Calculated properties

We ran r2SCAN on FeBeSi(111) (space group P4/nmm, No. 129) (no spin) and found that its surface energy is 2.37 J/m2.
We ran PBEsol+DMFT at 600 K with a fixed double counting on ZrMnFe (space group Amm2, No. 38) (double counting: fixed, kelvin: 600) and found that its magnetic ions' share of the states at the poorer edge of the gap by DMFT, taken as 0 if there is no gap or a wide band sets it is 0.00 %.
When Mn2Pd4GaSn (space group R-3m, No. 166) is calculated with r2SCAN, the quadrupole coupling size (Ga) is 3.37 MHz, the highest NQR line (Ga) is 1.69 MHz, the field gradient Vzz (Sn) is -0.94 ×10²¹ V/m² and the field gradient's asymmetry (Sn) is 0.00.
When Tl2SiSe2S (space group C2/m) is calculated with r2SCAN+rVV10, the volume is 27.8 Å³/atom.
We ran r2SCAN+rVV10 on C10H10CuN6O6 (space group P-1) (remark: without LO-TO splitting) and found that its top optical phonon is 3246 cm-1.
When Cmcm Y3Ge4(001) on Pna21 ZnGeN2(010) is calculated with r2SCAN+rVV10, the shortest distance across is 1.92 Å and the interface dipole is -0.956 eV.
When positive charge carriers (holes) in double perovskite Ba2CaTeO6 is calculated with r2SCAN+SOC, the Seebeck coefficient at 900 K (doping 1e+18 per cm³) is 857 μV/K, the Seebeck coefficient at 900 K (doping 1e+19 per cm³) is 658 μV/K, the Seebeck coefficient at 900 K (doping 1e+20 per cm³) is 460 μV/K and the Seebeck coefficient at 900 K (doping 1e+21 per cm³) is 261 μV/K.
We ran HSE06 on MnIn (space group P4/mmm, No. 123) and found that its theoretical band gap is 0.00 eV.